{"compound": "Ba2GaSnAs", "space_group": "P21/m", "system": "at 300 K", "method": "r2SCAN+rVV10", "cutoff frequency for 50% of the phonon heat transport [cm^-1]": 31, "cutoff frequency for 90% of the phonon heat transport [cm^-1]": 74}